Computed values

Within r2SCAN+rVV10 with HSE06 band edges, orthorhombic ScGe (010) on a cubic BeTe (110) substrate (remark: this method failed a lab check: a barrier's change between two metals on one substrate) is found to have an Ec − EF at the interface of 1.23 eV and an EF − Ev at the interface of 1.15 eV.

Within r2SCAN+rVV10 with HSE06 band edges, orthorhombic CaAg (010) on a hexagonal K3Sb (0001) substrate, fit 4 (remark: this method failed a lab check: a barrier's change between two metals on one substrate) is found to have an Ec − EF at the interface of -0.393 eV and an EF − Ev at the interface of 1.26 eV.

the TiN/InAlAs2 (001) interface was studied in r2SCAN with HSE06 band edges (remark: this method failed a lab check: a barrier's change between two contacts on one III–V crystal; this method failed a lab check: a barrier's change between two nitrides or other such compounds on Si or Ge), where its Ec − EF at the interface equals 0.79 eV and its EF − Ev at the interface equals 0.58 eV.

Within r2SCAN+rVV10 with HSE06 band edges, trigonal PdTe2 (0001) on a trigonal CaMg2N2 (0001) substrate (remark: this method failed a lab check: a barrier's change between two metals on one substrate) is found to have an Ec − EF at the interface of 2.80 eV and an EF − Ev at the interface of 0.507 eV.

TaN (11-20) (P-6m2) on an orthorhombic Ca3VN3 (010) substrate was studied in r2SCAN+rVV10 with HSE06 band edges (remark: this method failed a lab check: a barrier's change between two metals on one substrate), where its Ec − EF at the interface equals 0.39 eV and its EF − Ev at the interface equals 1.51 eV.

Within r2SCAN+rVV10 with HSE06 band edges, rhombohedral PdCoO2 (01-12) on a cubic ZnS (110) substrate, fit 3 (remark: this method failed a lab check: a barrier's change between two metals on one substrate) is found to have an Ec − EF at the interface of 1.74 eV and an EF − Ev at the interface of 1.66 eV.

MoNi3 on ZnO(10-10) was studied in r2SCAN with HSE06 band edges (remark: this method failed its lab check), where its Ec − EF at the interface equals -0.08 eV and its EF − Ev at the interface equals 2.58 eV.

Within r2SCAN with HSE06 band edges, the VPt3/O-terminated diamond (001) interface (remark: this method failed its lab check) is found to have an Ec − EF at the interface of 3.09 eV and an EF − Ev at the interface of 2.20 eV.

Within r2SCAN with HSE06 band edges, the Ta/O-terminated diamond (001) interface (remark: this method failed its lab check) is found to have an Ec − EF at the interface of 3.43 eV and an EF − Ev at the interface of 1.87 eV.

Im-3m W(110) on I41/amd ZrSiO4(110) was studied in r2SCAN+rVV10 with HSE06 band edges (remark: this method failed a lab check: a barrier's change between two metals on one substrate), where its Ec − EF at the interface equals 1.81 eV and its EF − Ev at the interface equals 4.68 eV.

trigonal Ni2In3 (10-10) on a tetragonal ZnSnAs2 (110) substrate was studied in r2SCAN+rVV10 with HSE06 band edges (remark: this method failed a lab check: a barrier's change between two metals on one substrate), where its Ec − EF at the interface equals 0.31 eV and its EF − Ev at the interface equals 0.34 eV.

the YIr/In2AsP (001) interface was studied in r2SCAN with HSE06 band edges (remark: this method failed its lab check), where its Ec − EF at the interface equals -0.43 eV and its EF − Ev at the interface equals 1.18 eV.

Within r2SCAN+rVV10 with HSE06 band edges, cubic ScAl3 (110) on a cubic HfO2 (110) substrate (remark: this method failed a lab check: a barrier's change between two metals on one substrate) is found to have an Ec − EF at the interface of 1.03 eV and an EF − Ev at the interface of 4.40 eV.

Ni3Si on Si(110), with segregated B was studied in r2SCAN with HSE06 band edges (remark: this method failed its lab check), where its Ec − EF at the interface equals 0.65 eV and its EF − Ev at the interface equals 0.47 eV.

Ni (001) deposited on Y2Si2O7 (110) (thortveitite structure) was studied in r2SCAN+rVV10 with HSE06 band edges, where its Ec − EF at the interface equals 2.57 eV.

Within r2SCAN+rVV10 with HSE06 band edges, K (110) deposited on ZrO2 (001) (tetragonal zirconia structure) is found to have an Ec − EF at the interface of 0.43 eV.

the Pt5Ga3/Ge (111) interface was studied in r2SCAN with HSE06 band edges (remark: this method failed its lab check), where its Ec − EF at the interface equals 0.59 eV and its EF − Ev at the interface equals 0.07 eV.

Within r2SCAN+rVV10 with HSE06 band edges, tetragonal Ta2Si (101) on an orthorhombic AlGaN2 (110) [wurtzite (10-10)] substrate (remark: this method failed a lab check: a barrier's change between two metals on one substrate) is found to have an Ec − EF at the interface of 1.75 eV and an EF − Ev at the interface of 2.64 eV.

Within r2SCAN+rVV10 with HSE06 band edges, hexagonal WC (10-10) on an orthorhombic YF3 (010) substrate (remark: this method failed a lab check: a barrier's change between two metals on one substrate) is found to have an Ec − EF at the interface of 4.86 eV and an EF − Ev at the interface of 5.45 eV.

Within r2SCAN with HSE06 band edges, the PtTe/4H-SiC (0001) interface (remark: this method failed its lab check) is found to have an Ec − EF at the interface of 1.02 eV and an EF − Ev at the interface of 2.11 eV.

the GaN–PrTaO4 interface was studied in r2SCAN with hybrid band edges (remark: a learned potential made the glass; this method failed a lab check: barrier for electrons; 4f levels left out), where its conduction-edge offset (PrTaO4 relative to GaN) equals 1.692 eV.

orthorhombic ZrSi2 (001) on a rhombohedral In5Cl9 (01-12) substrate was studied in r2SCAN+rVV10 with HSE06 band edges (remark: this method failed a lab check: a barrier's change between two metals on one substrate), where its Ec − EF at the interface equals 1.11 eV and its EF − Ev at the interface equals 2.57 eV.

Within r2SCAN+rVV10 with HSE06 band edges, cubic Pd (111) on a tetragonal LuVO4 (100) substrate, fit 2 (remark: this method failed a lab check: a barrier's change between two metals on one substrate) is found to have an Ec − EF at the interface of 0.840 eV and an EF − Ev at the interface of 3.58 eV.

the PdCu/H-terminated diamond (111) interface was studied in r2SCAN with HSE06 band edges (remark: this method failed its lab check), where its Ec − EF at the interface equals 4.71 eV and its EF − Ev at the interface equals 0.59 eV.

hexagonal Hf2S (0001) on a tetragonal Cu2CdGeSe4 (001) substrate was studied in r2SCAN+rVV10 with HSE06 band edges (remark: this method failed a lab check: a barrier's change between two metals on one substrate), where its Ec − EF at the interface equals -0.03 eV and its EF − Ev at the interface equals 0.86 eV.

Within r2SCAN+rVV10 with HSE06 band edges, Cr(110) on K-ended KMgF3(001) (cubic perovskite structure) is found to have an Ec − EF at the interface of 4.09 eV.

Within r2SCAN+rVV10 with HSE06 band edges, Pm-3m BaMoO3(100) on Fm-3m NaCl(100) (remark: this method failed a lab check: a barrier's change between two metals on one substrate) is found to have an Ec − EF at the interface of 2.18 eV and an EF − Ev at the interface of 4.50 eV.

tetragonal Ti2N (110) on an orthorhombic PbZrO3 (011) substrate was studied in r2SCAN+rVV10 with HSE06 band edges (remark: this method failed a lab check: a barrier's change between two metals on one substrate), where its Ec − EF at the interface equals 1.12 eV and its EF − Ev at the interface equals 2.41 eV.

the ZrOs2/ZnO (000-1) interface was studied in r2SCAN with HSE06 band edges (remark: this method failed its lab check), where its Ec − EF at the interface equals -0.15 eV and its EF − Ev at the interface equals 2.65 eV.

Within r2SCAN with HSE06 band edges, RhO2 on AlSb(110) (remark: this method failed its lab check) is found to have an Ec − EF at the interface of 1.52 eV and an EF − Ev at the interface of 0.05 eV.

cubic Nb (100) on a cubic Ca2Ta2O7 (100) substrate was studied in r2SCAN+rVV10 with HSE06 band edges (remark: this method failed a lab check: a barrier's change between two metals on one substrate), where its Ec − EF at the interface equals 0.27 eV and its EF − Ev at the interface equals 3.44 eV.

Within r2SCAN+rVV10 with HSE06 band edges, hexagonal Ru (10-10) on a tetragonal Ba2ZrO4 (001) substrate (remark: this method failed a lab check: a barrier's change between two metals on one substrate) is found to have an Ec − EF at the interface of 1.11 eV and an EF − Ev at the interface of 3.50 eV.